Simulation summary

FrUSbO6 (space group Imma) by r2SCAN + spin-orbit coupling → energy separation of the spin-split valence bands 0.00 meV, coefficient α of the SOC-induced valence-band spin splitting 0.00 eV Å, CB spin splitting 0.00 meV, conduction band spin splitting parameter αc 0.00 eV Å
tetragonal YbLiO₂ (space group No. 141) by DFT-r2SCAN → net magnetic moment μ 0.25 μ_B/atom
monoclinic Cu₇Au₃ (space group No. 12), +1.2% uniaxial strain along [100] by MACE-MPA-0 (machine-learned potential) → E_strain 0.633 meV atom⁻¹, uniaxial stress (tension positive) 1.195 GPa
luberoite (Pt₅Se₄) by r2SCAN, corrected for spin-orbit coupling → formation energy -0.35 eV/atom; vs experiment: formation enthalpy = -241.67 kJ/mol, or -0.27831 eV/atom
orthorhombic AlY₂B₂ (space group No. 65) by DFT-r2SCAN → wavelength at the reflectance minimum 660 nm, dip reflectance 42 %
Mg2SnGeN4 (space group Pmn21) by DFT-r2SCAN → maximum Pockels coefficient r_max 1.67 pm/V, max. electro-optic FOM (n³r) 20.0 pm/V, largest n³r divided by the dielectric constant along the field 2.02 pm/V
monoclinic SrPTe₃ (space group No. 14), Te vacancy, site 4e at 0.12 0.19 0.95, in the growth that favours it most by r2SCAN+rVV10 with HSE06 band edges (remark: further charges may be stable) → ΔHf (EF = E_VBM + Eg/2) 0.63 eV
CsV(SO4)2 (space group P-3) by r2SCAN+U → valence-band effective DOS at 300 K 5.9e+20 cm⁻³, energy offset ΔE to the next same-spin valence band 0.09 eV, absolute VBM↑–VBM↓ separation 1.56 eV